At the LAK level, NaNGeO (R3m, No. 160) shows a volume of 17.7 Å³/atom.
At the PBEsol+DMFT at 600 K with J = 1.1 eV and a fixed double counting level, NiCoSe₂ (P3̄m1, No. 164) (j: 1.1, double counting: fixed, kelvin: 600) shows a magnetic ions' share of the states at the poorer edge of the gap by DMFT, taken as 0 if there is no gap or a wide band sets it of 0.0 %.